First-principles data

r²SCAN gives V3Pd2Pt3 (Immm) a V 3d orbital occupancy per atom of 3.8, an EF-referenced center of mass of the occupied V 3d partial DOS of -2.04 eV, a Pd 4d orbital occupancy per atom of 9.2, an EF-referenced center of mass of the occupied Pd 4d partial DOS of -3.39 eV, a Pt 5d orbital occupancy per atom of 8.9 and an EF-referenced center of mass of the occupied Pt 5d partial DOS of -4.06 eV.

r²SCAN gives ZrAuInGa (Pmmm) an In 5p orbital occupancy per atom of 2.1, an EF-referenced center of mass of the occupied In 5p partial DOS of -3.83 eV, a Ga 4s orbital occupancy per atom of 1.2, an EF-referenced center of mass of the occupied Ga 4s partial DOS of -6.37 eV, a Ga 4p orbital occupancy per atom of 2.2 and an EF-referenced center of mass of the occupied Ga 4p partial DOS of -3.27 eV.

r²SCAN predicts that Sn2O(CN2) (Pccn) has a ΔE_hull of 78 meV atom⁻¹, an atomisation energy per atom of 4.82 eV atom⁻¹, a density of 4.75 g/cm³ and a SOC-corrected formation energy of -0.386 eV atom⁻¹.

r2SCAN+rVV10 predicts that Sr2GeTe4 (Ama2) has a ΔE_hull of 34 meV atom⁻¹, an atomisation energy per atom of 3.72 eV atom⁻¹, a density of 5.09 g/cm³ and a SOC-corrected formation energy of -1.146 eV atom⁻¹.

GGA-PBEsol predicts that Rh2As2SeS (P2_1) has a vt (polycrystal) of 3.478 km s⁻¹ and a Debye temperature from elastic wave velocities of 450.6 K.

r2SCAN+U+rVV10 gives NiMn5O12 (C2/m) a local magnetic moment on Ni of 0.22 Bohr magnetons.

GGA-PBEsol gives Bi2GeO5 (Cmc2_1) a density of 8.21 g/cm³.

r²SCAN gives Ca3Tl5 (Cmcm) a shear modulus of 13.5 GPa, a Young's modulus of elasticity of 36.0 GPa, a ν of 0.34, a density of 8.30 g/cm³, a bulk modulus B of 36.5 GPa and an AU of 0.93.

r2SCAN+U shifted to the HSE06 gap gives CsBaTiF6 (Imma) a refractive index for 589 nm light polarised parallel to the a-axis of 1.48, a nb(589 nm) of 1.51 and a c-axis refractive index at 589 nm of 1.51.

PET-OMat-S (machine-learned potential) gives RbNaLi2S2 (P4mm) an arithmetic mean of the Voigt and Reuss shear moduli of 12.84 GPa, a VRH-averaged elastic modulus E of 32.58 GPa, an elastic stiffness c11 of 58.63 GPa, an elastic stiffness c12 of 3.81 GPa, an elastic stiffness c13 of 13.91 GPa and an elastic stiffness c33 of 33.54 GPa.

HSE06 gives aluminum replacing germanium or silicon at the interface of PtSi(110) on Si0.5Ge0.5(111) (1.25×10¹⁴ per cm²) (remark: an idealized interface; the same calculation in r2SCAN failed its lab check) a ΔE (substituting for Si in bulk Si0.5Ge0.5, relative to the main interface site) of 1.84 eV, a solute energy measured from the principal interface site (substitutional for Si, third Si0.5Ge0.5 atomic plane) of 1.68 eV, a solute energy measured from the principal interface site (substitutional for Si, third PtSi atomic plane) of 0.04 eV, an energy on the Si site in the fourth atomic layer of PtSi relative to the main interface site of 0.00 eV and a ΔE (substituting for Si in bulk PtSi, relative to the main interface site) of -0.05 eV.

r²SCAN gives ZnBeSi2O6 (Ibam) an effective hole mass parallel to a of 1.3 m_0, a m*h,∥c of 2.8 m_0 and an effective hole mass parallel to b of 4.1 m_0.

r²SCAN gives Cu2Si2AsP3 (C2) (remark: without LO-TO splitting) a top zone-centre optical mode of 463 1/cm.

r2SCAN + SOC gives p-type conduction in TiP-type HfAs (P6_3/mmc) (remark: The undoped crystal's own electrons and holes change the coefficient by 10 μV/K or more up to 10²¹ per cm³ at 300 K, up to 10²¹ at 600 K and up to 10²¹ at 900 K, and the second set's often at heavier doping and lower temperature too. Those values, of which some even have their sign reversed, hang on the overlap, and on giving electrons and holes the same relaxation time. r2SCAN can close a real gap. HSE06 gives these bands no gap) a thermoelectric power at 300 K and a carrier density of 1e+18 cm⁻³ of -18 μV K⁻¹, a thermoelectric power at 300 K and a carrier density of 1e+19 cm⁻³ of -18 μV K⁻¹ and a thermoelectric power at 300 K and a carrier density of 1e+20 cm⁻³ of -18 μV K⁻¹.

HSE06 predicts that Si on N's site in amorphous Si2N2O (mean over sites) (remark: this method missed its lab check in oxides; a learned potential made the glass) has an ε_vert(+2→+1) − E_VBM of 1.82 eV, an Ec − E_vert(+2→+1) of 2.96 eV, an ε_vert(+1→0) − E_VBM of 3.63 eV, an Ec − E_vert(+1→0) of 1.05 eV, an ε_vert(0→+1) − E_VBM of 0.73 eV and an Ec − E_vert(0→+1) of 4.05 eV.

r²SCAN gives CuInZrSe3 (Cmcm) a vibrational free energy at 50 K of 21 meV atom⁻¹, a vibrational free energy at 100 K of 14 meV atom⁻¹, a vibrational free energy at 200 K of -14 meV atom⁻¹, a vibrational free energy at 298 K of -53 meV atom⁻¹, a vibrational free energy at 600 K of -218 meV atom⁻¹ and a vibrational free energy at 1000 K of -495 meV atom⁻¹.

r²SCAN predicts that ScRh5Ga4 (P4/mmm) has a real dielectric function ε1(633 nm) of 3.6 and an optical dielectric constant (imaginary part, 633 nm) of 17.

GGA-PBEsol gives VFe2Pt2 (C2/m) (remark: doubtful) an avg. distance from Pt to its 12 NNs of 2.656 Å.

r2SCAN+rVV10 gives glassy Si–Al–Li–Ba–O (18.6 at.% Si, 11.5 at.% Al, 6.7 at.% Li, 2.8 at.% Ba and 60.5 at.% O) (remark: a learned potential made the glass) a Cahill-Pohl minimum thermal conductivity at 300 K of 1.1 W m⁻¹ K⁻¹, a Cahill–Pohl κ_min in the high-temperature limit of 1.2 W m⁻¹ K⁻¹, a longitudinal sound velocity vl of 5.66 km s⁻¹ and a shear wave velocity of 3.24 km s⁻¹.

r²SCAN predicts that the (10-10) surface of VGe2 (P6222) has a specific surface energy of 1.33 J m⁻².

MACE-MPA-0+D3(BJ) (machine-learned potential) predicts that Pb2Ga2O5 (Ima2) has a volume of 14.0 Å3/atom.

HSE06 gives Rb2OsCl6 (I4/mmm) a calculated energy band gap of 1.52 eV.

HSE06 + SOC gives electrons in Ca4Ni3C5 (C2/m) a maximum PF/τ at 300 K of 0.90 ×10¹⁰ W/(m K² s), a maximum PF/τ at 600 K of 3.2 ×10¹⁰ W/(m K² s) and a maximum PF/τ at 900 K of 6.4 ×10¹⁰ W/(m K² s).

r2SCANh predicts that CuZn2AlS4 (I-42m) has a volume of 19.0 Å3/atom.

r2SCAN+U gives Zn3CoFe8O16 (P-4m2) a u_rms of O along c at 298 K of 0.071 Å and an rms displacement of O perpendicular to c at 298 K of 0.070 Å.

BEEF-vdW gives Co3NiGa2 (P-3m1) a volume of 11.7 Å3/atom.

HSE06 + SOC predicts that p-type conduction in BaCa(BO3)F (Cm) has a thermoelectric power at 600 K and a carrier density of 1e+18 cm⁻³ of 717 μV K⁻¹, a thermoelectric power at 600 K and a carrier density of 1e+19 cm⁻³ of 519 μV K⁻¹, a thermoelectric power at 600 K and a carrier density of 1e+20 cm⁻³ of 320 μV K⁻¹ and a thermoelectric power at 600 K and a carrier density of 1e+21 cm⁻³ of 116 μV K⁻¹.

r²SCAN gives Cu6ZnIn (Pmm2) a PDOS(EF) of copper 3d orbitals per eV per atom of Cu of 0.086, a PDOS(EF) of zinc 3d orbitals per eV per atom of Zn of 0.007, a PDOS(EF) of indium 5s orbitals per eV per atom of In of 0.092 and a PDOS(EF) of indium 5p orbitals per eV per atom of In of 0.43.

r2SCAN with HSE06 band edges gives the interface between LaH2 and SiGe(100) (remark: this method failed its lab check) a Schottky barrier height for electrons of 0.32 eV and a Schottky barrier height for holes of 0.72 eV.

r²SCAN predicts that ScAg2Ga (F-43m) has a wavelength at the reflectance minimum of 420 nm and a reflectivity at the bottom of the spectral dip of 34 %.

r2SCAN+rVV10 gives InSiAs (Imm2) an average In Bader charge of 0.69 e, an average Si Bader charge of 0.27 e and an average As Bader charge of -0.96 e.

r2SCAN+rVV10 predicts that C8H12IN3 (P-1) has an effective mass of electrons of 5.70 m_0.